DFT results

PBEsol gives Ir4Cd3Si (#139) a volume of the conventional unit cell of 245.2 Å³ and a number of formula units Z of 2.